Calculated properties

1. Pt₂Si/Ge (100): r2SCAN interfacial energy 0.57 J m⁻²